Computed values

CeMgTl in P-62m; DFT (r2SCAN); conventional cell volume: 251.1 Å³; number of formula units Z: 3
β-disodium disulfide in P6_3/mmc, #194; PET-MAD (a learned potential that was trained on r2SCAN), at its own relaxed structure and not DFT's; conventional cell volume (Z = 2): 175.0 Å³; volume per atom: 21.88 Å³
MoRu in P-6m2, #187; PET-MAD-S 1.6 (machine-learned potential); conventional cell volume (2 atoms): 29.23 Å³; volume per atom: 14.61 Å³
Ba3Ta4O12 in Im-3m, #229; DFT-PBEsol; conventional cell volume (Z = 2): 523.3 Å³